First-principles data

crystal; space group; system; measured; theory; remark; result
Al2Se2Te; I41md; -3% uniaxial strain along [100]; -; r²SCAN; -; "lattice constant c 10.88 Å; density 3.970 g/cm³; mean distance to the nearest neighbour 2.445 Å; shortest distance from Te to its first shell of neighbours 2.553 Å; longest distance from Te to its first shell of neighbours 2.571 Å; mean transverse strain 0.570 %"
CrRhPtPd; P4mm; +3% biaxial strain in the (100) plane; -; r²SCAN; -; "lattice constant c 7.967 Å; density 12.73 g/cm³; mean distance to the nearest neighbour 2.666 Å; shortest distance from Pd to its first shell of neighbours 2.673 Å; longest distance from Pd to its first shell of neighbours 2.902 Å; strain normal to the (100) plane -1.510 %"
Z-phase NbCrN; -; -0.8% biaxial strain in the (100) plane; unstrained NbCrN (Z-phase, P4/nmm): a = 3.037, c = 7.391 Å; r²SCAN; -; "lattice constant c 7.300 Å; density 8.020 g/cm³; mean distance to the nearest neighbour 2.071 Å; shortest distance from N to its first shell of neighbours 2.034 Å; longest distance from N to its first shell of neighbours 2.301 Å; strain normal to the (100) plane 0.562 %"
BaSr2SnO; P4/mmm; -; -; r²SCAN; doubtful; "lattice constant c 5.351 Å; mean distance from the Ba site to its 2 nearest neighbours 2.676 Å"
TlCdRhCl6; P312; +0.5% biaxial strain in the (10-10) plane; -; HSE06; -; "lattice constant c 7.143 Å; density 3.960 g/cm³; mean distance to the nearest neighbour 2.478 Å; shortest distance from Tl to its first shell of neighbours 3.252 Å; longest distance from Tl to its first shell of neighbours 3.271 Å; strain normal to the (10-10) plane -0.422 %"
Sc3Ni2Ag; P4/mmm; +2.4% biaxial strain in the (100) plane; -; r²SCAN; -; "lattice constant c 10.26 Å; density 5.715 g/cm³; mean distance to the nearest neighbour 2.786 Å; shortest distance from Ag to its first shell of neighbours 3.016 Å; longest distance from Ag to its first shell of neighbours 3.538 Å; strain normal to the (100) plane -2.558 %"